Computed values

Crystal	Symmetry	Theory	Remark	Bulk over shear modulus	Longitudinal sound speed [km/s]	Transverse sound speed [km/s]	Mean sound speed [km/s]	Debye temperature [K]	Minimum lattice thermal conductivity [W/(m K)]
Sr3P2S8	R-3c, rhombohedral	r2SCAN+rVV10	-	3.10	3.98	1.89	2.12	214	0.49
Zn3RuBa	Pm-3m, cubic	DFT-r2SCAN	metallic, and in good metals electrons carry most of the heat	2.52	4.09	2.09	2.34	245	0.57
Zn6AuIrBa2	Fm-3m, cubic	DFT-r2SCAN	metallic, and in good metals electrons carry most of the heat	2.36	3.77	1.96	2.19	228	0.52
Ag3MnSc4	P4/mmm, tetragonal	DFT-r2SCAN	metallic, and in good metals electrons carry most of the heat	2.46	4.58	2.35	2.64	290	0.71
Co3La2	Cmce, orthorhombic	DFT-r2SCAN	metallic, and in good metals electrons carry most of the heat	4.43	3.31	1.38	1.56	171	0.46
Ga2Zn4Ti3	C2/m, monoclinic	DFT-r2SCAN	metallic, and in good metals electrons carry most of the heat	1.41	5.97	3.60	3.99	481	1.2
monoclinic WCaSr2O6	-	DFT-r2SCAN	-	1.96	6.01	3.31	3.69	458	1.2
Heusler InAu2Dy	-	DFT-r2SCAN	metallic, and in good metals electrons carry most of the heat	4.32	3.19	1.34	1.52	164	0.43
Bi3La6SbTe2	C2/m, monoclinic	r2SCAN+rVV10	metallic, and in good metals electrons carry most of the heat	1.81	3.69	2.08	2.31	210	0.41
Bi2Ti4P	I4/mcm, tetragonal	DFT-r2SCAN	metallic, and in good metals electrons carry most of the heat	1.69	4.51	2.60	2.88	321	0.76
Zn2IrHf	Pmmn, orthorhombic	DFT-r2SCAN	metallic, and in good metals electrons carry most of the heat	2.67	4.17	2.09	2.34	280	0.75
SnZr3Sc	P-1, triclinic	DFT-r2SCAN	metallic, and in good metals electrons carry most of the heat	2.50	4.72	2.41	2.70	283	0.66